First-principles data

DFT-r2SCAN gives LiPbNpO$_{5}$ (No. 15) a hole effective mass m$_{h}$* at 5° to the [10$\bar{1}$] axis of 1.5 mₑ, a hole effective mass along [010] of 6.8 mₑ and a hole effective mass m$_{h}$* at 3° to the [101] axis of 7.2 mₑ.
r²SCAN+U predicts that CrHfTiO$_{6}$ (No. 102) has a hole effective mass in the ab plane of 1.7 mₑ and a hole mass parallel to the c-axis of 2.4 mₑ.
r²SCAN+rVV10 gives CsBr3 (Pnma) a hole eff. mass (a direction) of 1.7 mₑ, a hole mass parallel to the c-axis of 3.5 mₑ and a hole effective mass along [010] of 17 mₑ.
r²SCAN+rVV10 gives CsGdBeS$_{3}$ (No. 63) a hole eff. mass (a direction) of 0.42 mₑ, a hole mass parallel to the c-axis of 7.4 mₑ and a hole effective mass along [010] of 8.4 mₑ.
r²SCAN+U+rVV10 gives Tl$_{2}$MoSCl$_{5}$ (No. 107) a hole effective mass in the ab plane of 2.5 mₑ and a hole mass parallel to the c-axis of 1.0 mₑ.
r²SCAN+U predicts that Zn$_{2}$V$_{4}$O$_{9}$ (No. 2) has a hole effective mass along [010] of 0.85 mₑ and an effective mass of holes at 3° to the bc-plane normal of 18 mₑ.
r²SCAN+U predicts that CrGeSbO6 (P42nm) has a hole effective mass in the ab plane of 11 mₑ and a hole mass parallel to the c-axis of 26 mₑ.
r²SCAN+rVV10 gives WMoS4 (P-6m2) a hole effective mass in the ab plane of 0.67 mₑ and a hole mass parallel to the c-axis of 0.88 mₑ.
DFT-r2SCAN gives KCdBO$_{3}$ (No. 194) a hole effective mass in the ab plane of 1.2 mₑ and a hole mass parallel to the c-axis of 12 mₑ.
r²SCAN+U gives Cr2V4O13 (P21/c) a hole eff. mass (a direction) of 5.4 mₑ and a hole effective mass along [010] of 8.6 mₑ.
DFT-r2SCAN gives Cs2Pa3NpO12 (R-3m) a hole effective mass in the ab plane of 1.8 mₑ and a hole mass parallel to the c-axis of 3.6 mₑ.
r²SCAN+U predicts that Na2Fe(PO4)F (Pbcn) has a hole eff. mass (a direction) of 8.7 mₑ and a hole mass parallel to the c-axis of 28 mₑ.
DFT-r2SCAN gives AcO(OH) (No. 4) a hole effective mass at 6 degrees from the crystallographic a direction of 1.6 mₑ, a hole effective mass along [010] of 2.8 mₑ and a hole effective mass m$_{h}$* at 6° from the (001) normal of 4.9 mₑ.
r²SCAN+U gives RbCoCr$_{2}$O$_{8}$ (No. 2) a hole effective mass m$_{h}$* at 8° to the [1$\bar{1}$0] axis of 2.0 mₑ and a hole effective mass m$_{h}$* at 5° to the [110] axis of 9.6 mₑ.
DFT-r2SCAN predicts that InGaF$_{6}$ (No. 148) has a hole effective mass in the ab plane of 6.8 mₑ and a hole mass parallel to the c-axis of 7.2 mₑ.
DFT-r2SCAN gives BaAl$_{4}$S$_{7}$ (No. 31) a hole mass parallel to the c-axis of 1.4 mₑ, a hole effective mass along [010] of 1.7 mₑ and a hole eff. mass (a direction) of 9.2 mₑ.
DFT-r2SCAN predicts that AgMoO$_{2}$(AsO$_{4}$) (No. 19) has a hole mass parallel to the c-axis of 10 mₑ, a hole eff. mass (a direction) of 16 mₑ and a hole effective mass along [010] of 23 mₑ.
r²SCAN+U+rVV10 predicts that CsNaVCl$_{6}$ (No. 5) has a hole effective mass at 15 degrees from the crystallographic a direction of 4.8 mₑ, a hole effective mass along [010] of 5.8 mₑ and a hole effective mass m$_{h}$* at 15° from the (001) normal of 14 mₑ.
DFT-r2SCAN gives Li$_{2}$UGeSe$_{4}$ (No. 10) a hole effective mass along [010] of 0.54 mₑ and a hole eff. mass (a direction) of 46 mₑ.
r²SCAN+rVV10 predicts that Rb$_{2}$SnI$_{3}$Br (No. 71) has a hole effective mass along [010] of 0.071 mₑ and a hole eff. mass (a direction) of 0.12 mₑ.
r²SCAN+rVV10 predicts that Sb$_{3}$AsTe$_{6}$ (No. 11) has a hole effective mass along [010] of 0.65 mₑ, a hole effective mass m$_{h}$* at 5° to the [101] axis of 0.75 mₑ and a hole effective mass m$_{h}$* at 5° to the [10$\bar{1}$] axis of 1.4 mₑ.
DFT-r2SCAN predicts that La$_{2}$P$_{4}$O$_{13}$ (No. 15) has a hole effective mass along [010] of 1.8 mₑ and a hole mass parallel to the c-axis of 3.6 mₑ.
DFT-r2SCAN predicts that KSnO(PO4) (Pna21) has a hole mass parallel to the c-axis of 1.6 mₑ, a hole effective mass along [010] of 9.8 mₑ and a hole eff. mass (a direction) of 45 mₑ.
r²SCAN+rVV10 predicts that K$_{3}$ClF$_{2}$ (No. 71) has a hole eff. mass (a direction) of 0.87 mₑ and a hole effective mass along [010] of 12 mₑ.
r²SCAN+U gives Bi7Fe3Ti3O21 (Cm) a hole effective mass along [010] of 0.53 mₑ and a hole eff. mass (a direction) of 1.1 mₑ.
r²SCAN+rVV10 predicts that C$_{18}$H$_{26}$CuN$_{4}$O$_{4}$ (No. 2) has a hole effective mass at 2° from the b axis of 9.9 mₑ.
DFT-r2SCAN gives AgPtO$_{2}$ (No. 10) a hole effective mass m$_{h}$* at 3° from the (001) normal of 1.8 mₑ, a hole effective mass along [010] of 3.1 mₑ and a hole effective mass at 3 degrees from the crystallographic a direction of 4.6 mₑ.
DFT-r2SCAN gives Cu3VTe3S (R3m) a hole effective mass in the ab plane of 0.37 mₑ and a hole mass parallel to the c-axis of 0.74 mₑ.
r²SCAN+rVV10 predicts that Tl$_{2}$CaThSe$_{4}$ (No. 10) has a hole effective mass perpendicular to the ab plane of 0.23 mₑ, a hole effective mass along [010] of 0.57 mₑ and a hole eff. mass (a direction) of 0.71 mₑ.
DFT-r2SCAN gives KHgRu$_{2}$O$_{8}$ (No. 2) a hole effective mass m$_{h}$* at 3° to the [110] axis of 3.1 mₑ, an effective hole mass m$_{h}$ parallel to [1$\bar{1}$0] of 5.3 mₑ and a hole effective mass perpendicular to the ab plane of 19 mₑ.
r²SCAN+rVV10 gives InSbSe3 (Pnma) a hole effective mass along [010] of 0.55 mₑ, a hole eff. mass (a direction) of 1.4 mₑ and a hole mass parallel to the c-axis of 1.9 mₑ.
r²SCAN+rVV10 gives Li$_{2}$Pb$_{3}$Cl$_{8}$ (No. 12) a hole effective mass m$_{h}$* at 15° to the [10$\bar{1}$] axis of 0.85 mₑ, a hole effective mass along [010] of 3.2 mₑ and a hole effective mass m$_{h}$* at 18° to the [101] axis of 3.4 mₑ.